DFT results

I4/mmm NbGa3(001) on I-42d MgGeAs2(001)
functional: r2SCAN+rVV10
shortest distance across: 2.49 Å
interface dipole: -0.45 eV

V₃Mo₂ in R3̄m
functional: SevenNet-l3i5 (machine-learned potential)
energy of formation: -0.09 eV/atom